At the r²SCAN level, Cu3Al with 7/18 substitution of Cu atoms by Ag (remark: it fails the test of stability) shows a relative volume change upon formation from the pure elements of -2.63 %, an enthalpy of formation from the elements of -0.0940 eV/atom and an energy relative to the lowest-energy decomposition products of 0.0702 eV/atom.
According to r2SCAN+U+rVV10, CoIrCl6 (cobalt iridium chloride) (P1, triclinic) has a convex hull distance ΔE_hull of 0.0 meV atom⁻¹, a DOS at the Fermi level of 0.60 per eV per atom, a band-structure Sommerfeld coefficient γ_band of 11.28 mJ/(mol K²), a ρ of 4.33 g cm⁻³ and an E_form (SOC) of -0.786 eV per atom.
At the r²SCAN level, PPd5Sb (P4/mmm, tetragonal) shows a convex hull distance ΔE_hull of 8 meV atom⁻¹, a cohesive energy of the solid of 4.25 eV per atom, a DOS at the Fermi level of 0.60 per eV per atom, a band-structure Sommerfeld coefficient γ_band of 9.94 mJ/(mol K²), a ρ of 10.29 g cm⁻³ and an E_form (SOC) of -0.469 eV per atom.
According to r2SCAN, harmonic, at constant volume, HfPd2 intermetallic (I4/mmm, tetragonal) has a harmonic heat capacity C_V at 298 K (r2SCAN) of 72.6 J/(mol K).
According to r2SCAN+rVV10, amorphous Ti83Bi17 oxide (remark: a learned potential made the glass) has a vibrational entropy at 300 K of 2.27 k_B per atom and a zero-point vibrational energy (ZPVE) of 70.5 meV atom⁻¹.
At the r²SCAN level, BaZrWO6 (barium zirconium tungsten oxide) (P-31c, trigonal) shows a molar heat capacity at constant volume at 50 K of 43.2 J/(mol K), a molar heat capacity at constant volume at 100 K of 82.8 J/(mol K), a molar heat capacity at constant volume at 200 K of 138.6 J/(mol K), a molar heat capacity at constant volume at 298 K of 171.9 J/(mol K), a molar heat capacity at constant volume at 600 K of 207.9 J/(mol K) and a molar heat capacity at constant volume at 1000 K of 217.8 J/(mol K).
According to r²SCAN, ErMo2Al4 intermetallic (I4/mmm, tetragonal) has a convex hull distance ΔE_hull of 3 meV atom⁻¹, a DOS at the Fermi level of 0.44 per eV per atom, a band-structure Sommerfeld coefficient γ_band of 7.21 mJ/(mol K²) and a ρ of 6.51 g cm⁻³.
According to r²SCAN, ClEuF (P4/nmm, tetragonal) has a molar heat capacity at constant volume at 50 K of 21.9 J/(mol K), a molar heat capacity at constant volume at 100 K of 46.5 J/(mol K), a molar heat capacity at constant volume at 200 K of 64.8 J/(mol K), a molar heat capacity at constant volume at 298 K of 69.9 J/(mol K), a molar heat capacity at constant volume at 600 K of 73.5 J/(mol K) and a molar heat capacity at constant volume at 1000 K of 74.4 J/(mol K).
According to r²SCAN, Mn3Fe intermetallic (Immm, orthorhombic) has a convex hull distance ΔE_hull of 47 meV atom⁻¹, a cohesive energy of the solid of 3.54 eV per atom, a DOS at the Fermi level of 0.76 per eV per atom, a band-structure Sommerfeld coefficient γ_band of 7.12 mJ/(mol K²) and a ρ of 7.28 g cm⁻³.
At the r²SCAN level, Cu2Ga2SeTe3 (C2, monoclinic) shows an orientation-averaged linear thermal expansion coefficient α_L(300 K) of 9.549 ppm/K, an overall Grueneisen parameter (T = 300 K) of 1.076, a C_p(300 K) of 193.12 J/(mol K) and an absolute entropy at 298.15 K of 313.84 J/(mol K).
At the r²SCAN level, VNi2Pt2 intermetallic (C2/c, monoclinic) shows a convex hull distance ΔE_hull of 77 meV atom⁻¹, a cohesive energy of the solid of 5.39 eV per atom, a DOS at the Fermi level of 1.00 per eV per atom, a band-structure Sommerfeld coefficient γ_band of 11.85 mJ/(mol K²), a ρ of 14.42 g cm⁻³ and an E_form (SOC) of -0.319 eV per atom.
According to PBEsol+DMFT, VSe2 (vanadium selenide) (P63mc, hexagonal) has a γ_el of 13.173 mJ/(mol K²).
According to r²SCAN, MgAl3 intermetallic (P63/mmc, hexagonal) has a convex hull distance ΔE_hull of 39 meV atom⁻¹, a cohesive energy of the solid of 3.09 eV per atom, a DOS at the Fermi level of 0.39 per eV per atom, a band-structure Sommerfeld coefficient γ_band of 3.72 mJ/(mol K²) and a ρ of 2.53 g cm⁻³.
According to r2SCAN+rVV10, BaSr2As4 (Fdd2) has a vibrational entropy at 50 K of 42.7 J/(mol K), a vibrational entropy at 100 K of 117.6 J/(mol K), a vibrational entropy at 200 K of 222.6 J/(mol K), a vibrational entropy at 298 K of 288.4 J/(mol K), a vibrational entropy at 600 K of 408.8 J/(mol K) and a vibrational entropy at 1000 K of 497.7 J/(mol K).
According to r²SCAN, Tb3NiSi2 (terbium nickel silicide) (Pnma, orthorhombic) has a convex hull distance ΔE_hull of 0.0 meV atom⁻¹, a DOS at the Fermi level of 0.39 per eV per atom, a band-structure Sommerfeld coefficient γ_band of 5.58 mJ/(mol K²), a ρ of 7.46 g cm⁻³ and a net magnetic moment excluding 4f moments of 0.90 μB per formula unit.
According to PET-OMat, harmonic, at constant volume, on a structure that the potential relaxed and DFT didn't, PrEuTiO4 (Cc) has a harmonic heat capacity at 298 K by a learned potential of 148.4 J/(mol K).
At the r²SCAN level, WFe2 intermetallic (P63/mmc, hexagonal) shows a convex hull distance ΔE_hull of 133 meV atom⁻¹, a cohesive energy of the solid of 5.63 eV per atom, a DOS at the Fermi level of 0.66 per eV per atom, a band-structure Sommerfeld coefficient γ_band of 4.71 mJ/(mol K²), a ρ of 12.68 g cm⁻³ and an E_form (SOC) of 0.139 eV per atom.
At the PBEsol+DMFT level, Ta6WMo intermetallic (Pmmm, orthorhombic) shows a γ_el of 21.184 mJ/(mol K²).
At the r²SCAN level, W3Cu intermetallic (Pm-3n, cubic) shows an orientation-averaged linear thermal expansion coefficient α_L(300 K) of 6.588 ppm/K, an overall Grueneisen parameter (T = 300 K) of 2.073, a C_p(300 K) of 98.16 J/(mol K) and an absolute entropy at 298.15 K of 141.44 J/(mol K).
At the PBEsol+DMFT level, Rh4Ni3Ge (rhodium nickel germanide) (I4/mmm, tetragonal) shows a γ_el of 40.320 mJ/(mol K²).
At the r²SCAN level, AlOF (Pnma) shows a molar heat capacity at constant volume at 50 K of 3.6 J/(mol K), a molar heat capacity at constant volume at 100 K of 15.3 J/(mol K), a molar heat capacity at constant volume at 200 K of 37.2 J/(mol K), a molar heat capacity at constant volume at 298 K of 51.0 J/(mol K), a molar heat capacity at constant volume at 600 K of 66.9 J/(mol K) and a molar heat capacity at constant volume at 1000 K of 71.7 J/(mol K).
According to PBEsol+DMFT at 600 K with a fixed double counting, Ti3TaC2 (titanium tantalum carbide) (R-3m, rhombohedral) has a spectral weight on magnetic ions normalised to the total at the poorer edge of the DMFT energy gap, assigned 0 if there is no gap or a broad band sets it of 0.00 % and an electronic heat capacity coefficient by DMFT of 11.34 mJ/(mol K²).
According to r²SCAN, YSc2InN (yttrium scandium indium nitride) (P4/mmm, tetragonal) has a convex hull distance ΔE_hull of 32 meV atom⁻¹, a cohesive energy of the solid of 5.08 eV per atom, a DOS at the Fermi level of 0.47 per eV per atom, a band-structure Sommerfeld coefficient γ_band of 5.60 mJ/(mol K²) and a ρ of 5.31 g cm⁻³.
At the PBEsol+DMFT level, Zr3Ti3Sn2Si (P-62m) shows a γ_el of 12.195 mJ/(mol K²).